AlSb with 33% GaSb, doped with 10^19.9 cm⁻³ Zn, grown at 700 °C with anion share 0.6
functional: HSE (33% exact exchange) with Kumagai-Oba correction
acceptor depth: 0.0261 eV

10^18.5 cm⁻³ Li-doped Cu2O from growth at 1100 °C and anion share 1
functional: HSE06 defect energies with PBEsol corrections
acceptor depth: 0.145 eV

10^20.1 cm⁻³ Na-doped SnSe from growth at 500 °C and anion share 1
functional: HSE (33% exact exchange)
acceptor depth: 0.00300 eV

GeO2 grown in a hydrogen ambient (10^0 bar, 900 °C, anion share 1) with Al at a doping level of 10^19.8 cm⁻³ and given a post-growth anneal at 650 °C
functional: VASP (PBEsol)
remark: hydrogen from H2 or its compound with the anion, whichever gives it the lower chemical potential
acceptor depth: 0.112 eV

10^19.8 cm⁻³ Ti-doped WSe2 from growth at 1100 °C and anion share 0.76
functional: VASP (PBEsol)
acceptor depth: 0.195 eV
log₁₀(solubility/cm⁻³): 19.88
chemical-potential supersaturation: -0.0375 eV

solid solution of 1% Si in Ge grown at 750 °C and containing 10^20.48 Ga dopant atoms per cm³
functional: HSE (25% exact exchange in Si, 33% in Ge)
acceptor depth: 0.0102 eV

GaP grown in a hydrogen ambient (10^−1 bar, 900 °C, anion share 0.4) with Mg at a doping level of 10^17.35 cm⁻³ and given a post-growth anneal at 550 °C
functional: HSE (33% exact exchange) with charged-cell correction
acceptor depth: 0.0392 eV

CuGaO2 doped to 10^20.6 cm⁻³ with magnesium and prepared at a growth temperature of 880 °C, a copper share of 1 and an anion share of 1
functional: our DFT code (r²SCAN)
acceptor depth: 0.452 eV

AlN doped with magnesium (10^17 cm⁻³) and phosphorus (10^16 cm⁻³) at a growth temperature of 1400 °C and an anion share of 1
functional: VASP (PBEsol with hybrid band edges)
acceptor depth: 1.22 eV

ZnO, doped with 10^18 cm⁻³ Li, grown at 1050 °C with anion share 1 and 10^0 bar of hydrogen, annealed at 1050 °C
functional: HSE (33% exact exchange) with charged-cell correction
remark: hydrogen from H2 or its compound with the anion, whichever gives it the lower chemical potential
acceptor depth: 0.499 eV

1050 °C-grown AlN + 40% GaN alloy (anion share 1, Mg dopant at 10^16 atoms/cm³)
functional: VASP (PBEsol with hybrid band edges)
acceptor depth: 0.943 eV

CuGaSe2 doped to 10^15 cm⁻³ with zinc and prepared at a growth temperature of 950 °C, a copper share of 1 and an anion share of 1
functional: VASP (PBEsol with hybrid band edges)
acceptor depth: 0.0408 eV
log₁₀ of the concentration of compensating charges in cm⁻³: 20.54
chemical-potential supersaturation: -1.71 eV

10^18.65 cm⁻³ Be-doped BAs from growth at 900 °C and anion share 0.24
functional: HSE (25% exact exchange, 33% in cubic BN)
acceptor depth: 0.0488 eV

ZnTe, doped with 10^16.7 cm⁻³ As and 10^17.4 cm⁻³ O, grown at 700 °C with anion share 0
functional: VASP (PBEsol with hybrid band edges)
acceptor depth: 0.0495 eV
log₁₀ of the concentration of compensating charges in cm⁻³: 14
chemical-potential supersaturation: 0.716 eV

4H-SiC with aluminum doping of 10^19.95 cm⁻³ for a growth temperature of 2000 °C and an anion share of 1
functional: HSE06 with charged-cell correction
acceptor depth: 0.213 eV

10^20.15 cm⁻³ Zn-doped AlSb from growth at 900 °C and anion share 0.67
functional: HSE (33% exact exchange) with PBEsol spin-orbit shift
acceptor depth: 0.0337 eV